[DFT (LDA)] ZrTi3Te8 (R-3m): cell volume (hexagonal axes) = 956.2 Å³, number of formula units Z = 3
[r²SCAN+D3(BJ)] Nb3S5Te (Cm): unit cell volume = 375.1 Å³, number of formula units Z = 2, volume per atom = 20.84 Å³
[LAK] AuSe2Y (No. 166): unit cell volume (hexagonal axes, 12 atoms) = 376.6 Å³, volume per atom = 31.38 Å³
[r²SCAN+rVV10] GeS5V2 (No. 115): unit-cell volume (Z = 8) = 1203 Å³
[r²SCAN+rVV10] rock-salt SnSb (Fm-3m): unit cell volume = 227.4 Å³, number of formula units Z = 4, volume per atom = 28.43 Å³
[DFT-PBEsol] BiKSSe (No. 160): unit cell volume (hexagonal axes) = 337.5 Å³, number of atoms in the cell = 12
[DFT-r2SCAN] Co2Ge2Zr (No. 139): unit-cell volume (10 atoms) = 144.7 Å³
[DFT-PBEsol] B2CGeHg (No. 31): cell volume V = 145.1 Å³, number of atoms in the cell = 10, volume per atom = 14.51 Å³
[r²SCAN+rVV10] Mo2O11Se2Sr (No. 2): volume of the conventional unit cell (32 atoms) = 463.4 Å³
[DFT-HSE06] As4Cd4Ge3P4Si (No. 1): unit cell volume = 376.1 Å³, number of formula units Z = 1, volume per atom = 23.51 Å³
[DFT-r2SCAN] CdMg5S6 (No. 12): unit cell volume (Z = 2) = 434.8 Å³, volume per atom = 18.12 Å³
[DFT-r2SCAN] Be3Cu2Rh (No. 164): volume of the unit cell (Z = 1) = 59.58 Å³